compound & space group & functional & mean Zr Bader volume [Å^3] & mean Co Bader volume [Å^3] & mean Zn Bader volume [Å^3] \\
\hline
ZnCoZr$_{2}$ & No. 38 & r2SCAN & 15.8 & 19.7 & 19.3 \\